Computed values

| crystal | space group | functional | conventional cell volume (12 atoms) [Å³] |
|---|---|---|---|
| ScCuSnS₃ | P2₁/m | SG4 | 221.9 |